HSE06 + spin-orbit coupling gives the AlP–In0.5625Ga0.4375P heterointerface, strained to GaAs (001) a conduction-band offset (In0.5625Ga0.4375P minus AlP) of 0.402 eV, a valence-band offset (AlP minus In0.5625Ga0.4375P) of -0.454 eV, a theoretical band gap of AlP of 1.89 eV and a theoretical band gap of In0.5625Ga0.4375P of 1.84 eV.
HSE06 + spin-orbit coupling gives AlAs0.4375Sb0.5625/Al0.1875Ga0.8125As0.5625Sb0.4375 on AlAs0.4375Sb0.5625(001) a conduction-band offset (Al0.1875Ga0.8125As0.5625Sb0.4375 minus AlAs0.4375Sb0.5625) of -0.339 eV, a valence-band offset (AlAs0.4375Sb0.5625 minus Al0.1875Ga0.8125As0.5625Sb0.4375) of -0.364 eV, a theoretical band gap of AlAs0.4375Sb0.5625 of 1.515 eV and a theoretical band gap of Al0.1875Ga0.8125As0.5625Sb0.4375 of 0.813 eV.
HSE06 + spin-orbit coupling gives the CdS0.0625Se0.9375–ZnTe heterointerface, strained to ZnTe (001) a conduction-band offset (ZnTe minus CdS0.0625Se0.9375) of 1.378 eV, a valence-band offset (CdS0.0625Se0.9375 minus ZnTe) of -0.802 eV, a theoretical band gap of CdS0.0625Se0.9375 of 1.413 eV and a theoretical band gap of ZnTe of 1.989 eV.
HSE06 + spin-orbit coupling gives the GaSb–In0.1875Al0.625Ga0.1875Sb heterointerface, strained to InAs (001) a conduction-band offset (In0.1875Al0.625Ga0.1875Sb minus GaSb) of 0.366 eV, a valence-band offset (GaSb minus In0.1875Al0.625Ga0.1875Sb) of 0.209 eV, a theoretical band gap of GaSb of 0.610 eV and a theoretical band gap of In0.1875Al0.625Ga0.1875Sb of 1.186 eV.
HSE06 + spin-orbit coupling gives the Al0.1875Ga0.8125As–GaAs0.5625Sb0.4375 heterointerface, strained to GaAs (001) a conduction-band offset (GaAs0.5625Sb0.4375 minus Al0.1875Ga0.8125As) of 0.0282 eV, a valence-band offset (Al0.1875Ga0.8125As minus GaAs0.5625Sb0.4375) of -0.696 eV, a theoretical band gap of Al0.1875Ga0.8125As of 1.53 eV and a theoretical band gap of GaAs0.5625Sb0.4375 of 0.866 eV.
HSE06 + spin-orbit coupling predicts that the AlAs0.8125P0.1875–AlAs heterointerface, strained to AlAs0.8125P0.1875 (001) has a conduction-band offset (AlAs minus AlAs0.8125P0.1875) of 0.049 eV, a valence-band offset (AlAs0.8125P0.1875 minus AlAs) of -0.105 eV, a theoretical band gap of AlAs0.8125P0.1875 of 1.992 eV and a theoretical band gap of AlAs of 1.936 eV.
HSE06 + spin-orbit coupling predicts that the AlP0.5625Sb0.4375–Zn0.1875Cd0.8125Se heterointerface, strained to InP (110) (remark: this method failed a lab check: barrier for electrons) has a conduction-band offset (Zn0.1875Cd0.8125Se minus AlP0.5625Sb0.4375) of -0.727 eV.
HSE06 + spin-orbit coupling predicts that the AlAs0.0625Sb0.9375–Al0.5Ga0.5Sb heterointerface, strained to GaSb (001) has a conduction-band offset (Al0.5Ga0.5Sb minus AlAs0.0625Sb0.9375) of -0.051 eV, a valence-band offset (AlAs0.0625Sb0.9375 minus Al0.5Ga0.5Sb) of -0.267 eV, a theoretical band gap of AlAs0.0625Sb0.9375 of 1.502 eV and a theoretical band gap of Al0.5Ga0.5Sb of 1.184 eV.
HSE06 + spin-orbit coupling gives the AlN–Al0.125Ga0.875N heterointerface, strained to Al0.0625Ga0.9375N (0001) a conduction-band offset (Al0.125Ga0.875N minus AlN) of -1.218 eV, a theoretical band gap of AlN of 5.115 eV and a theoretical band gap of Al0.125Ga0.875N of 3.478 eV.
HSE06 + spin-orbit coupling predicts that the In0.5625Al0.4375As0.0625P0.9375–In0.75Ga0.25P heterointerface, strained to GaAs (001) has a conduction-band offset (In0.75Ga0.25P minus In0.5625Al0.4375As0.0625P0.9375) of -0.315 eV, a valence-band offset (In0.5625Al0.4375As0.0625P0.9375 minus In0.75Ga0.25P) of -0.256 eV, a theoretical band gap of In0.5625Al0.4375As0.0625P0.9375 of 2.186 eV and a theoretical band gap of In0.75Ga0.25P of 1.615 eV.
HSE06 + spin-orbit coupling gives the In0.9375Ga0.0625As–AlAs0.25Sb0.75 heterointerface, strained to InAs (001) a conduction-band offset (AlAs0.25Sb0.75 minus In0.9375Ga0.0625As) of 1.23 eV, a valence-band offset (In0.9375Ga0.0625As minus AlAs0.25Sb0.75) of -0.0918 eV, a theoretical band gap of In0.9375Ga0.0625As of 0.277 eV and a theoretical band gap of AlAs0.25Sb0.75 of 1.41 eV.
HSE06 + spin-orbit coupling predicts that AlAs0.4375P0.5625/In0.25Ga0.75P on GaAs(001) has a conduction-band offset (In0.25Ga0.75P minus AlAs0.4375P0.5625) of 0.375 eV, a valence-band offset (AlAs0.4375P0.5625 minus In0.25Ga0.75P) of -0.359 eV, a theoretical band gap of AlAs0.4375P0.5625 of 1.902 eV and a theoretical band gap of In0.25Ga0.75P of 1.919 eV.
a dielectric-dependent hybrid + spin-orbit coupling predicts that the KNbO3–LaGa0.5Lu0.5O3 heterointerface, strained to KTaO3 (001) (remark: this method failed a lab check: barrier for electrons) has a conduction-band offset (LaGa0.5Lu0.5O3 minus KNbO3) of 3.904 eV.
HSE06 + spin-orbit coupling gives the In0.625Al0.1875Ga0.1875P–In0.625Ga0.375P heterointerface, strained to In0.625Ga0.375P (001) a conduction-band offset (In0.625Ga0.375P minus In0.625Al0.1875Ga0.1875P) of -0.169 eV, a valence-band offset (In0.625Al0.1875Ga0.1875P minus In0.625Ga0.375P) of -0.114 eV, a theoretical band gap of In0.625Al0.1875Ga0.1875P of 1.997 eV and a theoretical band gap of In0.625Ga0.375P of 1.714 eV.
HSE06 + spin-orbit coupling predicts that the Si0.9375Sn0.0625–Si0.28125Ge0.71875 heterointerface, strained to Si (001) has a conduction-band offset (Si0.28125Ge0.71875 minus Si0.9375Sn0.0625) of 0.284 eV, a valence-band offset (Si0.9375Sn0.0625 minus Si0.28125Ge0.71875) of -0.499 eV, a theoretical band gap of Si0.9375Sn0.0625 of 0.846 eV and a theoretical band gap of Si0.28125Ge0.71875 of 0.630 eV.
HSE06 + spin-orbit coupling gives the GaP–Al0.25Ga0.75As0.25P0.75 heterointerface, strained to GaP (001) a conduction-band offset (Al0.25Ga0.75As0.25P0.75 minus GaP) of -0.149 eV, a valence-band offset (GaP minus Al0.25Ga0.75As0.25P0.75) of -0.072 eV, a theoretical band gap of GaP of 2.218 eV and a theoretical band gap of Al0.25Ga0.75As0.25P0.75 of 1.997 eV.